Simulation summary

[DFT (r2SCAN)] CuMg (R-3m): bare Drude plasma energy = 7.51 eV, lowest of the three principal unscreened plasma energies = 7.42 eV, lowest plasmon energy = 11.36 eV, −ε′/ε″ (633 nm) = 1.3, solar absorptance αs (opaque) = 21 %, visible transmittance T_vis at a film thickness of 10 nm = 33 %
[DFT (r2SCAN)] PtSi2 (Pnnm): bare Drude plasma energy = 4.05 eV, lowest of the three principal unscreened plasma energies = 3.37 eV, lowest plasmon energy = 19.26 eV, solar absorptance αs (opaque) = 55 %, visible transmittance T_vis at a film thickness of 10 nm = 34 %, hyperbolic window width = 0.00 eV